DFT results

r2SCAN predicts that WRu8 (space group I4/mmm, tetragonal) has a unit cell volume (18 atoms) of 248.7 Å³.
LDA gives Pb4SnSe5 (space group I4/mmm, tetragonal) a unit cell volume of 544.8 Å³ and a number of atoms in the cell of 20.
r²SCAN+D4 gives Sc3Bi2Br2 (space group R-3m, rhombohedral) a unit cell volume (hexagonal axes) of 579.2 Å³ and a number of formula units Z of 3.
MACE-MPA-0+D3(BJ) (machine-learned potential) gives BaH2 (space group Pnma, orthorhombic) a unit cell volume of 211.3 Å³ and a number of formula units Z of 4.
PBEsol gives AgInS2 (space group P-4m2, tetragonal) a unit cell volume (4 atoms) of 95.25 Å³.
TPSS gives ordered Na0.5Li0.5O (space group P-6m2, hexagonal) a unit cell volume of 43.70 Å³ and a number of atoms in the cell of 4.
PBE predicts that inverse perovskite Ti3AlN has a unit cell volume of 70.33 Å³ and a number of formula units Z of 1.
r2SCAN predicts that RbBaP (space group F-43m) has a unit cell volume of 471.9 Å³ and a number of atoms in the cell of 12.
PET-OMAD-S (machine-learned potential) gives Zn5In2S8 (space group I-4m2, tetragonal) a unit cell volume of 634.0 Å³ and a number of formula units Z of 2.
r²SCAN+rVV10 predicts that SnPtS2Se2 (space group P-6m2) has a unit cell volume (Z = 1) of 131.3 Å³.
PBEsol predicts that La3YIn4 (space group P4/mmm, tetragonal) has a unit cell volume of 227.6 Å³, a number of atoms in the cell of 8 and a volume per atom of 28.45 Å³.
rVV10 predicts that BF2 (space group P21/c, monoclinic) (remark: doubtful: two programs disagree under rVV10) has a unit cell volume (12 atoms) of 156.6 Å³.
MACE-MPA-0 (machine-learned potential) predicts that Cr2Nb2C3 (space group C2/m) has a unit cell volume of 152.6 Å³ and a number of atoms in the cell of 14.
r2SCAN predicts that MgZnB2O5 (space group P-1) has a unit cell volume (18 atoms) of 171.7 Å³ and a volume per atom of 9.540 Å³.
r2SCAN gives Pu2Pd2In (space group P4/mbm, tetragonal) a unit cell volume (10 atoms) of 229.2 Å³.
PBE+D3(BJ) gives ScBi2SbTe6 (space group R3m) a unit cell volume (hexagonal axes, 30 atoms) of 956.2 Å³.